Calculated properties

| Compound | Symmetry | Method | Result |
|---|---|---|---|
| Ca2La2CuAgO8 | Amm2 | PBEsol | cell volume V 365.9 Å³; number of atoms in the cell 28; volume per atom 13.07 Å³ |
| Pd7Ni3 | C2/m | N12 | volume of the unit cell (Z = 2) 272.8 Å³ |